At the HSE06 level, the (10-10) surface of Ta4Nb5 (P-3m1) (8.0 Å film) (remark: doubtful: it includes the strain energy of another functional's geometry) shows an E_surf of 2.7 J/m².

At the r²SCAN level, V12IrGa3 (Pmmm) shows a max. atomic-sphere spin moment ms of 0.66 μ_B.

At the r²SCAN level, Sc2Au4Al3 (Cmce) shows a reflectivity for light of wavelength 450 nm of 44 %, a reflectivity for light of wavelength 550 nm of 50 %, a reflectivity for light of wavelength 633 nm of 55 % and a reflectivity for light of wavelength 650 nm of 56 %.

According to r²SCAN+rVV10, CuP10(0 1 1) (P-1) (terminated by P over 3 P, from the bulk band edges) has a surface ionization potential of 5.2 eV.

According to PBEsol, CaScCu2Si2 (P-3m1) (on the lattice of CaScCu2Ga2) has an electron-phonon resistivity at 300 K of 24 uOhm cm.

According to r²SCAN+rVV10, In3TeSe3 (R-3) has a Vzz at the Se nucleus of -6.19 ×10²¹ V/m² and an EFG asymmetry parameter η at the Se site of 0.09.

According to r²SCAN+rVV10, K3NdPm2Te6 (C2/m) has a cell volume per atom of 37 Å³/atom.

At the PET-OMat-S (machine-learned potential) level, NbRuNiAl (I-4m2) (at 2 GPa) (remark: without LO-TO splitting) shows a maximum zone-center phonon frequency (no LO-TO splitting) of 327 1/cm.